Sn2TiS3Se3 [P3m1], at 0.5 GPa
functional: rVV10
lowest optical phonon frequency at Γ (imaginary shown as negative): 17.99 cm-1

F1 Ga1 S1 [R3m], under 6 GPa
functional: DFT (LDA)
lowest optical phonon frequency at Γ (imaginary shown as negative): 129.5 cm-1

Mg2ScNi3 [P4/mmm]
functional: DFT (r2SCAN)
lowest optical phonon frequency at Γ (imaginary shown as negative): 116.8 cm-1

Ga1 In3 N7 Sc3 [R3m]
functional: DFT (PBEsol)
lowest optical phonon frequency at Γ (imaginary shown as negative): 65.60 cm-1

Ca1 Cl4 Na2 [C2/m]
functional: r²SCAN+D3(BJ)
lowest optical phonon frequency at Γ (imaginary shown as negative): 63.49 cm-1
mean clamped-ion dielectric constant: 2.494
isotropically averaged refractive index n(λ → ∞): 1.579

Ag2 Cu3 Pt2 [R3m]
functional: PET-OMAD-S (machine-learned potential)
lowest optical phonon frequency at Γ (imaginary shown as negative): 36.88 cm-1

As1 Ba3 Na3 Sb2 [P-62m]
functional: DFT (LDA)
lowest optical phonon frequency at Γ (imaginary shown as negative): 73.02 cm-1

Ga1 N3 Sc1 Y1 [P3m1]
functional: DFT (PBEsol)
lowest optical phonon frequency at Γ (imaginary shown as negative): 92.41 cm-1
mean clamped-ion dielectric constant: 9.800
isotropically averaged refractive index n(λ → ∞): 3.130

Bi1 In2 O8 W1 [Cmmm]
functional: DFT (r2SCAN)
lowest optical phonon frequency at Γ (imaginary shown as negative): 43.21 cm-1

Ag1 Pt4 [I4/m], in the Pt4Cu lattice
functional: DFT (r2SCAN)
lowest optical phonon frequency at Γ (imaginary shown as negative): 120.4 cm-1

Ga1 Mn1 Si1 [I4/mmm], (001) plane strained biaxially by -2%
functional: SevenNet-0 (machine-learned potential)
remark: doubtful: it relaxed to a cell whose proportions differ from the given one's by over 8%
lowest optical phonon frequency at Γ (imaginary shown as negative): 47.61 cm-1

Ba2 Cd1 F2 Se2 [P-4m2]
functional: PET-MAD-S 1.6 (machine-learned potential)
lowest optical phonon frequency at Γ (imaginary shown as negative): 61.04 cm-1

Bi2 La1 Ni1 [P4/nmm], in the LaPdBi2 lattice
functional: SevenNet-l3i5 (machine-learned potential)
lowest optical phonon frequency at Γ (imaginary shown as negative): -34.57 cm-1

ordered Sc0.5In0.25Ga0.25N [C2/m]
functional: DFT (r2SCAN)
lowest optical phonon frequency at Γ (imaginary shown as negative): 111.0 cm-1
mean clamped-ion dielectric constant: 8.119
isotropically averaged refractive index n(λ → ∞): 2.849

Ba1 Bi2 O4 [R-3m]
functional: SevenNet-0+D3(BJ) (machine-learned potential)
lowest optical phonon frequency at Γ (imaginary shown as negative): 37.27 cm-1

tetragonal rutile vanadium dioxide, uniaxial [110] strain of +2%
functional: DFT (r2SCAN)
remark: doubtful
lowest optical phonon frequency at Γ (imaginary shown as negative): -274.8 cm-1